Simulation summary

With r²SCAN, we obtain for MnW2 (space group I4/mmm) a magnetic moment of 0.00 μB/formula unit.

Calculations on PrPd2Si2 (space group I4/mmm) with GGA-PBEsol (remark: not the ground state) yield a net moment of 2.06 μB per formula unit.

Calculations on CrFeGaO4 (space group P4122) with r²SCAN (remark: the magnetic order is undecided) yield a total spin moment of 1.00 μB per formula unit.

Calculations on AlOBr (space group Pmmn) with r²SCAN yield a total magnetic moment per formula unit of 0.00 μB.

Calculations on BiS4Sr2Tl (space group P2/c) with r2SCAN+rVV10 yield a magnetic moment per formula unit of 0.00 μB.

With GGA-PBE, we obtain for Cs3Ba2As2I (space group C2/c) a magnetic moment of 0.00 μB/formula unit.

With GGA-PBEsol, we obtain for Co5MoNiTa (space group P4/mmm) (remark: another spin order may be lower) a net moment per formula unit of 0.77 μB.

With r²SCAN, we obtain for B2FKO3 (space group P-3) a net magnetic moment of 0.00 μB per formula unit.

Calculations on Li3Mn9O16 (space group C2) with r2SCAN+U (remark: the magnetic order is undecided) yield a total spin moment of 24.00 μB per formula unit.

Calculations on N4NiSc5 (space group P63/mmc) with r²SCAN (remark: the magnetic order is undecided) yield a net moment of 0.78 μB/formula unit.

With GGA-PBEsol, we obtain for Ni3Ga (space group Pm-3m) a total spin moment of 0.76 μB per formula unit.

With r²SCAN, we obtain for Mn3P2Ti (space group C2/m) a magnetic moment of 3.02 μB/formula unit.